r2SCAN+rVV10 predicts that monoclinic La₆BiAs₂Se₃ (No. 12) has an unscreened Drude plasma frequency ħω_p of 3.36 eV, a lowest unscreened intraband plasma energy over electric-field directions of 2.95 eV, a lowest-energy plasmon of 1.36 eV, an optical transparency window width ΔE above the plasmon of 0.30 eV, an absorptance averaged over the solar spectrum in the opaque limit of 61 % and a luminous transmittance T_lum for a 10 nm thin film of 57 %.